First-principles data

crystal  space group  theory  result
Sm2Bi2Ti3O12  I4/mmm  r²SCAN shifted to the HSE06 gap  n<sub>o</sub>(589 nm) 2.36; refractive index n<sub>c</sub> at 589 nm 2.33
orthorhombic Bi<sub>2</sub>MoO<sub>6</sub>  Pbca  r²SCAN shifted to the HSE06 gap  refractive index along the a axis at 589 nm 3.00; refractive index n<sub>b</sub> at 589 nm 3.42; refractive index n<sub>c</sub> at 589 nm 2.96
inverse trirutile Cr<sub>2</sub>WO<sub>6</sub>  P4<sub>2</sub>/mnm  r²SCAN+U shifted to the HSE06 gap  n<sub>o</sub>(589 nm) 2.47; refractive index n<sub>c</sub> at 589 nm 2.59
triclinic NaAuSiH<sub>6</sub>  P1  r²SCAN+rVV10 shifted to the HSE06 gap  RI (λ = 589 nm, close to the ac-plane normal) 1.82; RI at 589 nm (vibration direction 5° from a) 1.87; principal refractive index at 589 nm (axis inclined 7° to c) 1.91
rhombohedral MgOsF<sub>6</sub>  R-3  r²SCAN shifted to the HSE06 gap  n<sub>o</sub>(589 nm) 1.60; refractive index n<sub>c</sub> at 589 nm 1.62
orthorhombic C<sub>4</sub>H<sub>4</sub>ClN<sub>3</sub>  Cmce  r²SCAN+rVV10 shifted to the HSE06 gap  refractive index along the a axis at 589 nm 1.89; refractive index n<sub>b</sub> at 589 nm 1.94; refractive index n<sub>c</sub> at 589 nm 1.81
orthorhombic CuInSb<sub>2</sub>Se<sub>5</sub>  Cmc2<sub>1</sub>  r²SCAN+rVV10 shifted to the HSE06 gap  refractive index along the a axis at 589 nm 5.94; refractive index n<sub>b</sub> at 589 nm 4.58; refractive index n<sub>c</sub> at 589 nm 4.47
triclinic Lu<sub>4</sub>Zr<sub>3</sub>O<sub>12</sub>  P-1  r²SCAN shifted to the HSE06 gap  principal refractive index at 589 nm (axis inclined 43° to c) 2.01; refractive index at 589 nm for light polarized at 36° to b 2.04; principal refractive index at 589 nm (axis inclined 50° to c) 2.06
orthorhombic Tl<sub>2</sub>AgBr<sub>2</sub>Cl<sub>2</sub>  Pmm2  r²SCAN+rVV10 shifted to the HSE06 gap  refractive index along the a axis at 589 nm 2.03; refractive index n<sub>b</sub> at 589 nm 2.09; refractive index n<sub>c</sub> at 589 nm 1.97
monoclinic Na<sub>2</sub>Y(CO<sub>3</sub>)<sub>2</sub>(OH)  C2/c  r²SCAN+rVV10 shifted to the HSE06 gap  principal refractive index at 589 nm (axis inclined 28° to c) 1.58; refractive index n<sub>b</sub> at 589 nm 1.62; RI at 589 nm (vibration direction 34° from a) 1.65
LiCu2VSe4  P-42m  r²SCAN shifted to the HSE06 gap  n<sub>o</sub>(589 nm) 3.12; refractive index n<sub>c</sub> at 589 nm 2.65
trigonal Gd<sub>2</sub>CI<sub>2</sub>  P-3m1  r²SCAN+rVV10 shifted to the HSE06 gap  n<sub>o</sub>(589 nm) 2.60; refractive index n<sub>c</sub> at 589 nm 3.01
orthorhombic K<sub>3</sub>PaTe<sub>4</sub>  Cmmm  r²SCAN+rVV10 shifted to the HSE06 gap  refractive index along the a axis at 589 nm 2.50; refractive index n<sub>b</sub> at 589 nm 3.11; refractive index n<sub>c</sub> at 589 nm 3.22
trigonal LiAgSnCl<sub>6</sub>  P-31c  r²SCAN shifted to the HSE06 gap  n<sub>o</sub>(589 nm) 1.95; refractive index n<sub>c</sub> at 589 nm 1.96
triclinic Mn<sub>3</sub>Cr<sub>3</sub>Te<sub>2</sub>O<sub>16</sub>  P1  r²SCAN+U shifted to the HSE06 gap  principal refractive index at 589 nm (axis inclined 25° to c) 2.38; RI at 589 nm (vibration direction 39° from a) 2.65; refractive index at 589 nm for light polarized at 24° to b 2.69
C15H21NO2  P-1  r²SCAN+rVV10 shifted to the HSE06 gap  refractive index at 589 nm for light polarized at 44° to b 1.59; RI at 589 nm (vibration direction 39° from a) 1.74; principal refractive index at 589 nm (axis inclined 39° to c) 1.79